At the r2SCAN+U level, Ba1 Mn4 O12 Sr3 in R-3m, rhombohedral shows a lowest zone-center optical phonon frequency of 77 1/cm.